According to HSE06+BSE, LiNbO3-type ZnTiO3 (R3c) (-3% uniaxial strain along [0001]) has an electron–hole binding energy of the lowest direct excitonic state of 0.467 eV, a lowest optically allowed excitonic transition energy of 4.234 eV and a refractive index at λ = 589 nm from the Bethe–Salpeter equation of 2.467.

At the r2SCAN level, Ba<sub>2</sub>Pt<sub>4</sub>Ge<sub>3</sub>Bi (P-4m2) shows an average Bader volume of Ba of 24.0 Å^3, an average Bader volume of Pt of 24.7 Å^3, an average Bader volume of Ge of 17.4 Å^3 and an average Bader volume of Bi of 23.1 Å^3.

According to r2SCAN, Ca<sub>2</sub>CuNiN<sub>2</sub> (P4<sub>2</sub>/mnm) has a maximum local magnetic moment of 0.64 μ_B, a μ_0M_s of 0.13 T, a magnitude of the spin polarization at the Fermi level of 100 % and an energy of the lowest non-ferromagnetic order relative to the ferromagnetic state of 14 meV per magnetic atom.

According to r²SCAN+U, RbAlVF<sub>6</sub> (Imma) has a formation energy from the elements of -3.46 eV per atom.

At the r2SCAN level, Y3Ru2Ga9 (Immm) shows an avg. Bader charge (Y) of 1.61 e, an avg. Bader charge (Ru) of -0.87 e and an avg. Bader charge (Ga) of -0.34 e.

According to PBEsol, CdGa<sub>4</sub>Bi<sub>4</sub>Te (R3m) has a formation energy from the elements of -0.02 eV per atom.

At the r²SCAN with HSE06 band edges level, Ni5Ga3 on ZnTe(001) (remark: this method failed its lab check) shows an electron Schottky barrier of 1.20 eV and a hole Schottky barrier of 0.76 eV.

At the DD-r²SCANH with spin-orbit coupling level, LiCuO (I41/acd) shows a calculated energy gap of 3.26 eV.

At the r2SCAN level, Y<sub>3</sub>Ni<sub>3</sub>Zn (Cmcm) shows a width of the energy range where the principal components of Re ε differ in sign of 0.00 eV and an interband ε<sub>2</sub> averaged over 800–2500 nm of 41.

According to r²SCAN+rVV10, Zn<sub>3</sub>BeTe<sub>4</sub> (I-42m) (300 K) has a median mean free path (MFP) of heat-conducting phonons of 380 nm, a median group velocity of heat-carrying phonons of 2.1 km/s and a median relaxation time τ of the heat carriers of 170 ps.

At the r²SCAN+rVV10 level, CsAgPuBr<sub>5</sub> (C2/c) shows an energy separation to the next valence band of the same spin of 0.00 eV and an energy separation between the spin-up and spin-down valence-band maxima of 0.99 eV.

At the PBEsol level, Mg<sub>2</sub>Cd<sub>5</sub>STe<sub>6</sub> (Cm) (+2% axial strain in the [010] direction) shows a mean atomic volume of 32.3 Å³ per atom.